crystal  space group  case  method  result
BeCu<sub>2</sub>SnSe<sub>2</sub>S<sub>2</sub>  C2  -  HSE06 hybrid DFT  ω<sub>max</sub>(Γ) of the simulation cell 506.2 cm^-1; mixing energy relative to BeCu<sub>2</sub>SnSe<sub>4</sub> and BeCu<sub>2</sub>SnS<sub>4</sub> in the I-4 structure 8.014 meV/atom
antifluorite potassium telluride  -  on the r2SCAN+rVV10 structure  G0W0 from r²SCAN  calculated direct band gap 4.05 eV
potassium cobalt oxide K<sub>2</sub>CoO<sub>3</sub>  Cmcm  -  r²SCAN+U  energy separation to the next valence band of the same spin 0.24 eV
Li<sub>5</sub>MnOF<sub>5</sub>  P-6m2  -  HSE06 hybrid DFT  calculated direct band gap 3.83 eV
strontium yttrium oxide (SrY<sub>2</sub>O<sub>4</sub>)  Cmcm  conduction electrons  HSE06+SOC  peak thermoelectric power factor per relaxation time at 300 K 4.1 ×10¹⁰ W/(m K² s); peak thermoelectric power factor per relaxation time at 600 K 11 ×10¹⁰ W/(m K² s); peak thermoelectric power factor per relaxation time at 900 K 20 ×10¹⁰ W/(m K² s)
RbCdBr3  Pnma  holes  r²SCAN+SOC  Seebeck coefficient at 600 K and a carrier concentration of 1e+18 cm⁻³ 782 μV K⁻¹; Seebeck coefficient at 600 K and a carrier concentration of 1e+19 cm⁻³ 583 μV K⁻¹; Seebeck coefficient at 600 K and a carrier concentration of 1e+20 cm⁻³ 386 μV K⁻¹; Seebeck coefficient at 600 K and a carrier concentration of 1e+21 cm⁻³ 192 μV K⁻¹
TiFe6Al  P4/mmm  -  r2SCAN meta-GGA  plasma frequency 3.53 eV; root-mean-square Fermi velocity 3.79 ×10⁵ m/s; electrical resistivity times electron MFP 17.1 ×10⁻¹⁶ Ω m²; smallest intraband plasma frequency 3.09 eV; plasma frequency along the direction where it is highest 3.73 eV; product of resistivity and electron mean free path along the most favourable axis 14.9 ×10⁻¹⁶ Ω m²
Y-Ru-Ir-In compound Y<sub>2</sub>RuIrIn  Imm2  -  r2SCAN meta-GGA  elastic stiffness constant C<sub>11</sub> 176 GPa; elastic stiffness constant C<sub>12</sub> 88.1 GPa; elastic stiffness constant C<sub>13</sub> 102 GPa; elastic stiffness constant C<sub>22</sub> 163 GPa; elastic stiffness constant C<sub>23</sub> 55.7 GPa; elastic stiffness constant C<sub>33</sub> 213 GPa
scandium zirconium nitride Sc<sub>8</sub>ZrN<sub>6</sub>  R-3  -  r2SCAN meta-GGA  net magnetic moment μ 0.00 μB/atom
GeSiTe3  P-31m  -  r2SCAN meta-GGA  shear modulus 10 GPa; Young's modulus of elasticity 27 GPa
C22H18CdN8O8  P-1  -  r²SCAN+rVV10  first-order pressure coefficient of the electronic gap -104 meV/GPa; calculated band gap volume deformation potential 1.74 eV; calculated logarithmic volume derivative of the minimum direct bandgap 1.89 eV; K 16.7 GPa
Ti-Cr compound TiCr<sub>3</sub>  Immm  -  r2SCAN meta-GGA  minimum optical phonon frequency ω<sub>min</sub> at the Γ point (imaginary modes negative) 211.9 cm^-1